Computed values

compound, space group, system, method, remark, result
Ag3CrF7, Cm, -, r2SCAN meta-GGA, -, magnetization 0.16 T; Fermi-level spin polarization 100 %
monoclinic SrTiVO5 (strontium titanium vanadium oxide), C2/c, -, r2SCAN+U, elastically unstable, stiffness coefficient c46 29.3 GPa
c-boron nitride, -, C dopant on a N site (C_{N}), HSE06 hybrid DFT, further charges may be stable, acceptor ionization energy (-1/0) 1.10 eV; trap depth Ec − Et (-1/0) 4.69 eV
monoclinic Ga2Si2O7, P2_1/c, -, r2SCAN meta-GGA, -, calculated min. direct gap 4.36 eV